Calculated properties

We ran r2SCAN+rVV10 with HSE06 band edges on F-43m BAs(100) on Fm-3m LuN(100) and found that its valence band lineup (film measured from the substrate) is 0.890 eV and its conduction band lineup (film measured from the substrate) is 1.58 eV.
We ran r2SCAN+rVV10 on TlBiO2 (C2/c, monoclinic) and found that its hole eff. mass (b direction) is 1.2 m_e, its hole effective mass at 15° from the normal to the bc plane is 1.2 m_e and its m* of holes at 15° from the c-axis is 1.9 m_e.
When Gd2CoSn4 (Amm2, orthorhombic) is calculated with DFT (r2SCAN), the Sn 5s orbital occupancy per atom is 1.4, the E_F-referenced center of mass of the occupied Sn 5s partial DOS is -7.57 eV, the Sn 5p orbital occupancy per atom is 2.7 and the E_F-referenced center of mass of the occupied Sn 5p partial DOS is -2.84 eV.
We ran DFT (r2SCAN) on Y3Ag3Al8 (Immm) and found that its shear modulus μ is 54.7 GPa, its E is 136 GPa, its Poisson's ratio is 0.24, its calculated density is 4.95 g/cm³, its hydrostatic bulk modulus is 88.5 GPa and its universal anisotropy index (5G_V/G_R + K_V/K_R − 6) is 0.44.
When Sr3Pb(CO3)4 (R32) is calculated with DFT (r2SCAN), the Pb 6s orbital occupancy per atom is 1.9, the Pb 6s-band center vs. VBM (occupied states) is -5.65 eV, the Pb 6p orbital occupancy per atom is 0.8, the Pb 6p-band center vs. VBM (occupied states) is -3.86 eV, the C 2p orbital occupancy per atom is 1.4 and the C 2p-band center vs. VBM (occupied states) is -5.99 eV.
When VRh4Zn3 (R-3m) is calculated with DFT (r2SCAN), the DOS at E_F is 0.40 per eV per atom.
When La14Co3Au6 (P3m1, trigonal) is calculated with DFT (r2SCAN), the La 5d contribution to N(E_F) in states per eV per La atom is 1.12, the La 4f contribution to N(E_F) in states per eV per La atom is 0.11, the Co 3d contribution to N(E_F) in states per eV per Co atom is 0.50 and the Au 5d contribution to N(E_F) in states per eV per Au atom is 0.053.
We ran DFT (r2SCAN) on the Mössbauer hyperfine parameters of 119Sn in La6Co13Sn (I4/mcm, tetragonal) and found that its δ(Sn) relative to CaSnO3 or SnO2 is 1.82 mm/s, its ΔE_Q(Sn) is 0.08 mm/s, its zz component of the Sn electric-field-gradient tensor in its principal axis system is -1.02 ×10²¹ V/m² and its η of the EFG at Sn is 0.00.